Task: estimate the DFT-PBE result for the barium lanthanum tantalum oxide Ba<sub>2</sub>LaTaO<sub>6</sub> (#148).
Answer: unit-cell volume (hexagonal axes, 30 atoms) 497.3 Å³ and volume per atom 16.58 Å³

Task: estimate the DFT-r2SCAN result for face-centered cubic Ni.
Answer: unit-cell volume (4 atoms) 42.16 Å³

Task: estimate the PET-OMat-S (machine-learned potential) result for intermetallic MgIn (#123) (remark: doubtful: it relaxed to a cell whose proportions differ from the given one's by over 8%).
Answer: unit-cell volume 46.97 Å³ and number of formula units Z 1

Task: estimate the RPBE result for intermetallic ZnZr<sub>2</sub> (#139).
Answer: unit-cell volume 125.7 Å³ and number of formula units Z 2

Task: estimate the r2SCAN+rVV10 result for 2H-GaS.
Answer: unit-cell volume (Z = 4) 172.2 Å³

Task: estimate the PET-OMat-S (machine-learned potential) result for Zr<sub>5</sub>C<sub>2</sub>N<sub>3</sub> (#187).
Answer: unit-cell volume 128.9 Å³ and number of atoms in the cell 10

Q: What does MACE-MPA-0 (machine-learned potential) give for the barium tungsten oxide BaWO<sub>4</sub> (#141)?
A: The unit-cell volume is 485.0 Å³ and the number of formula units Z is 4.

Task: estimate the MACE-MPA-0 (machine-learned potential) result for CuAlC2O6 (R-3).
Answer: unit-cell volume (hexagonal axes, Z = 3) 292.3 Å³ and volume per atom 9.743 Å³